In1 Mg1 Sr1 Zn2 (Imm2) by DFT-r2SCAN -> ε′(633 nm) -3.8, Im(ε) at 633 nm 18
Ga1 S3 Se4 Y8 (R-3m) by DFT-r2SCAN -> interband contribution to ε2 at 3 eV 4.9, interband contribution to ε2 at 5 eV 6.3
Al1 Fe3 Ta2 (P6_3/mmc) by DFT-r2SCAN -> hyperbolic bandwidth 0.00 eV, mean interband ε″ (800–2500 nm) 54
Bi2 In1 Zr4 (I-42d) by DFT-r2SCAN -> interband contribution to ε2 at 0.5 eV 55, interband contribution to ε2 at 0.75 eV 42, interband contribution to ε2 at 1 eV 29, interband contribution to ε2 at 1.25 eV 27, interband contribution to ε2 at 1.5 eV 20, interband contribution to ε2 at 2 eV 15